formula	symmetry	functional	net magnetic moment [μB/formula unit]
MgTa2Ni9	R-3m	r²SCAN	0.00
Co₄Ni	I4/m, No. 87	r²SCAN	8.07
In₃₁AsTe₃₂S₁₆	Cm, No. 8	HSEsol	0.00
Y₃Bi₈ScTa₄O₂₈	P2/m, No. 10	r2SCANh	0.00
YBiSe	P4/nmm, No. 129	rev-vdW-DF2	0.00
KBa2SrCrTiRu2O12	R3m	r²SCAN	0.00
RuGa2	Fddd	r²SCAN	0.00
Sn₂NbSe₂	P6₃/mmc, No. 194	rev-vdW-DF2	0.00